When Sr3O2 (I4/mmm) is calculated with r2SCAN, the volume of the conventional unit cell is 222.6 Å³, the number of formula units Z is 2 and the volume per atom is 22.26 Å³. When the hafnium iron phosphide HfFeP (Pnma) is calculated with r2SCAN+rVV10, the volume of the conventional unit cell is 167.0 Å³ and the number of atoms in the cell is 12. When the yttrium ruthenium silicide YRu3Si2 (P6/mmm) is calculated with LDA, the volume of the conventional unit cell is 93.15 Å³ and the number of atoms in the cell is 6. We ran HSE06 on the magnesium niobium oxide Mg4NbO5 (I4/m) and found that its volume of the conventional unit cell (20 atoms) is 197.0 Å³. We ran optB88-vdW on K3NbO4 (I4/mmm) and found that its volume of the conventional unit cell is 259.0 Å³, its number of atoms in the cell is 16 and its volume per atom is 16.19 Å³. We ran HSE06 on AlAgSTe (Cc) and found that its volume of the conventional unit cell is 411.0 Å³ and its number of formula units Z is 4. When intermetallic BaAuSn (Pnma) is calculated with HISS, the volume of the conventional unit cell is 344.6 Å³ and the number of atoms in the cell is 12. We ran PET-MAD-S 1.6 (machine-learned potential) on chalcopyrite silver aluminum disulfide (I-42d) and found that its volume of the conventional unit cell (16 atoms) is 340.4 Å³. When Zn7CdS4Se4 (P3m1) is calculated with LDA, the volume of the conventional unit cell is 333.9 Å³ and the number of atoms in the cell is 16. When the cesium indium chloride CsInCl3 (I4/m) is calculated with optB88-vdW, the volume of the conventional unit cell (Z = 20) is 3185 Å³. When Mn2Te2Se (P6_3/mmc) is calculated with r2SCAN+rVV10, the volume of the conventional unit cell (10 atoms) is 237.3 Å³ and the volume per atom is 23.73 Å³. We ran r2SCAN on the tin silicide SnSi5 (Imm2) and found that its volume of the conventional unit cell (12 atoms) is 266.2 Å³. We ran PBEsol on Al2Ag2S3Te (C2) and found that its volume of the conventional unit cell (16 atoms) is 363.0 Å³. We ran r2SCAN on the gallium chromium sulfide GaCr5S8 (Cm) and found that its volume of the conventional unit cell is 512.4 Å³ and its number of formula units Z is 2. When AlHf4C2Sb (P-6m2) is calculated with r2SCAN, the volume of the conventional unit cell (Z = 1) is 135.3 Å³. We ran r2SCAN+rVV10 on the lead bismuth sulfide Pb5Bi2S8 (P-3m1) and found that its volume of the conventional unit cell (15 atoms) is 392.2 Å³.